Computed values

formula & functional & direct absorption onset at α = 1 μm⁻¹ [eV] & calculated E_onset − E_g [eV] & direct absorption onset at α = 10 μm⁻¹ [eV] & direct-transition absorption coefficient α(589 nm) [per μm] & ideal solar cell efficiency for a 0.5 μm thick absorber with direct absorption only [%] \\
\hline
orthorhombic Gd2TiO5 & r2SCAN shifted to the HSE06 gap & 5.28 & 0.13 & 5.51 & 0.00 & 0.0 \\